Simulation summary

non-crystalline germanium-antimony-tellurium (17 at.% Ge, 39 at.% Sb and 44 at.% Te) was studied in r2SCAN+rVV10 (remark: a learned potential made the glass; this method failed its lab check; its conductivities tend to be low), where its AF thermal conductivity at 600 K equals 0.155 W/mK.

Within r2SCAN+rVV10, non-crystalline silicon-arsenic-selenium (15 at.% Si, 6 at.% As and 79 at.% Se) (remark: a learned potential made the glass; this method failed its lab check; its conductivities tend to be low) is found to have an AF thermal conductivity at 600 K of 0.127 W/mK.

non-crystalline germanium-arsenic-tellurium (27 at.% Ge, 20 at.% As and 53 at.% Te) was studied in r2SCAN+rVV10 (remark: a learned potential made the glass; this method failed its lab check; its conductivities tend to be low), where its AF thermal conductivity at 600 K equals 0.139 W/mK.

non-crystalline B:H (40 at.% H, ρ = 1.435 g/cm³) was studied in r2SCAN+rVV10 (remark: a learned potential made the glass; this method failed its lab check; its conductivities tend to be low), where its AF thermal conductivity at 100 K equals 0.201 W/mK, its AF thermal conductivity at 150 K equals 0.259 W/mK, its AF thermal conductivity at 200 K equals 0.314 W/mK, its AF thermal conductivity at 250 K equals 0.367 W/mK, its AF thermal conductivity at 400 K equals 0.489 W/mK and its AF thermal conductivity at 500 K equals 0.538 W/mK.

non-crystalline Ta16Ti6.4Ge6.1Hf2.1O69.3 was studied in r2SCAN+rVV10 (remark: a learned potential made the glass; this method failed its lab check; its conductivities tend to be low), where its AF thermal conductivity at 600 K equals 0.824 W/mK.

non-crystalline Si16.9B10.5Al5.8Ge2.9O64 was studied in r2SCAN+rVV10 (remark: a learned potential made the glass; this method failed its lab check; its conductivities tend to be low), where its AF thermal conductivity at 600 K equals 0.887 W/mK.

Within r2SCAN+rVV10, non-crystalline ITZO (Sn:In:Zn = 75:16:9) (remark: a learned potential made the glass; this method failed its lab check; its conductivities tend to be low) is found to have an AF thermal conductivity at 100 K of 0.440 W/mK, an AF thermal conductivity at 150 K of 0.590 W/mK, an AF thermal conductivity at 200 K of 0.694 W/mK, an AF thermal conductivity at 250 K of 0.767 W/mK, an AF thermal conductivity at 400 K of 0.881 W/mK and an AF thermal conductivity at 500 K of 0.916 W/mK.

non-crystalline Hf15.5Zr10.7La10.3Al3.2O34.9N25.3 was studied in r2SCAN+rVV10 (remark: a learned potential made the glass; this method failed its lab check; its conductivities tend to be low), where its AF thermal conductivity at 600 K equals 0.862 W/mK.

non-crystalline Al24.1Si9.8Li6.9O59.2 was studied in r2SCAN+rVV10 (remark: a learned potential made the glass; this method failed its lab check; its conductivities tend to be low), where its AF thermal conductivity at 600 K equals 1.48 W/mK.

amorphous Zn80Al15In5 oxide was studied in r2SCAN+rVV10 (remark: a learned potential made the glass; this method failed its lab check; its conductivities tend to be low), where its AF thermal conductivity at 600 K equals 0.825 W/mK.

Within r2SCAN+rVV10, non-crystalline Hf14Te19.3O66.7 (remark: a learned potential made the glass; this method failed its lab check; its conductivities tend to be low) is found to have an AF thermal conductivity at 600 K of 0.629 W/mK.

Within r2SCAN+rVV10, non-crystalline La35.3Zr3.9O60.8 (remark: a learned potential made the glass; this method failed its lab check; its conductivities tend to be low) is found to have an AF thermal conductivity at 600 K of 0.766 W/mK.

Within r2SCAN+rVV10, non-crystalline germanium-antimony-selenium (22 at.% Ge, 42 at.% Sb and 36 at.% Se) (remark: a learned potential made the glass; this method failed its lab check; its conductivities tend to be low) is found to have an AF thermal conductivity at 600 K of 0.164 W/mK.

Within r2SCAN+rVV10, non-crystalline Zn24Ga8W8O60 (remark: a learned potential made the glass; this method failed its lab check; its conductivities tend to be low) is found to have an AF thermal conductivity at 100 K of 0.398 W/mK, an AF thermal conductivity at 150 K of 0.508 W/mK, an AF thermal conductivity at 200 K of 0.581 W/mK, an AF thermal conductivity at 250 K of 0.631 W/mK, an AF thermal conductivity at 400 K of 0.711 W/mK and an AF thermal conductivity at 500 K of 0.736 W/mK.

Within r2SCAN+rVV10, non-crystalline Hf22.9La17.2O36.5N23.4 (remark: a learned potential made the glass; this method failed its lab check; its conductivities tend to be low) is found to have an AF thermal conductivity at 600 K of 0.839 W/mK.

non-crystalline germanium-sulfur (15 at.% Ge and 85 at.% S) was studied in r2SCAN+rVV10 (remark: a learned potential made the glass; this method failed its lab check; its conductivities tend to be low), where its AF thermal conductivity at 100 K equals 0.137 W/mK, its AF thermal conductivity at 150 K equals 0.150 W/mK, its AF thermal conductivity at 200 K equals 0.156 W/mK, its AF thermal conductivity at 250 K equals 0.159 W/mK, its AF thermal conductivity at 400 K equals 0.163 W/mK and its AF thermal conductivity at 500 K equals 0.165 W/mK.

non-crystalline tin-antimony-selenium (5 at.% Sn, 17 at.% Sb and 78 at.% Se) was studied in r2SCAN+rVV10 (remark: a learned potential made the glass; this method failed its lab check; its conductivities tend to be low), where its AF thermal conductivity at 600 K equals 0.140 W/mK.

amorphous Zr42Te58 oxide was studied in r2SCAN+rVV10 (remark: a learned potential made the glass; this method failed its lab check; its conductivities tend to be low), where its AF thermal conductivity at 100 K equals 0.312 W/mK, its AF thermal conductivity at 150 K equals 0.417 W/mK, its AF thermal conductivity at 200 K equals 0.492 W/mK, its AF thermal conductivity at 250 K equals 0.546 W/mK, its AF thermal conductivity at 400 K equals 0.635 W/mK and its AF thermal conductivity at 500 K equals 0.663 W/mK.

Within r2SCAN+rVV10, amorphous Si39Ge26Te35 (remark: a learned potential made the glass; this method failed its lab check; its conductivities tend to be low) is found to have an AF thermal conductivity at 600 K of 0.182 W/mK.

non-crystalline Hf12.6Ta11Si7.9O68.5 was studied in r2SCAN+rVV10 (remark: a learned potential made the glass; this method failed its lab check; its conductivities tend to be low), where its AF thermal conductivity at 600 K equals 0.796 W/mK.

Within r2SCAN+rVV10, amorphous Si73Mg27 oxynitride with 69% N (remark: a learned potential made the glass; this method failed its lab check; its conductivities tend to be low) is found to have an AF thermal conductivity at 600 K of 1.57 W/mK.